Computed values

Crystal	Space group	System	Theory	Remark	net spin moment [Bohr magnetons per atom]	observed
NbPd4Ti5	P4/mmm, no. 123	-	r²SCAN	-	0.00	-
InO4Os	Pnc2, no. 30	-	r²SCAN	-	0.00	-
Co3Cr	Pm-3m, no. 221	on the lattice of CrPd3	optB86b-vdW	-	1.02	-
CeIr2B2	Fddd	-	r²SCAN	-	0.22	-
CuAl2-type FeGe2	-	at 9 GPa	LAK	-	0.51	-
NaO12Pu3Rb2	R-3m, no. 166	-	r2SCAN+U	-	0.06	-
Ir7Mn	I4/mmm, no. 139	-	GGA-PBEsol	-	0.00	-
elpasolite Cs2CuF6K	-	-1.6% biaxial strain in the (111) plane	WC	-	0.20	-
pyrite-type MnSe2	Pa-3, no. 205	-	r2SCANh	in its own antiferromagnetic order	0.00	MnSe2 (P-3m1): saturation moment per atom 1.3 μB (monolayer, film, approximate, MBE-grown on GaSe-seeded GaAs)
Mo2V2FeCoGa2	P-4m2	on the lattice of Mo2Mn2FeCoGa2	GGA-PBEsol	-	0.37	-
CrHf2Mn	Fm-3m, no. 225	-	r²SCAN	-	0.70	-
Br6Fr2Np	Fm-3m, no. 225	-	r2SCAN+U	-	0.00	-
GdSn3	Pm-3m, no. 221	-	GGA-PBEsol	not the ground state	1.70	-
AlCo2Ge	Fm-3m, no. 225	-	r²SCAN	-	0.34	-
K2U3SnS8	R3m	-	r2SCAN+rVV10	-	0.43	-
BiCrGeO5	C2/c, no. 15	-	r2SCAN+U+rVV10	-	0.00	-
CaTi2O4-type Cr2MgO4	-	-	r2SCAN+U	-	0.00	-
double perovskite GdMgNaO6W	-	-	r²SCAN	-	0.00	-
Fe4TiZn	F-43m, no. 216	-	r²SCAN	doubtful	1.08	-
GePd2PuSi	I4mm, no. 107	-	r²SCAN	-	0.00	-
TaSiN3	Pc	-	r²SCAN	-	0.00	-
Co2Pd3Pt4	C2/m, no. 12	-	optPBE-vdW	-	0.67	-
GdRh2	Fd-3m	-	BLYP	-	2.33	saturation moment per atom 2.27 μB (cubic Laves)
Na2PaS6U2	C2/m, no. 12	-	r2SCAN+rVV10	-	0.64	-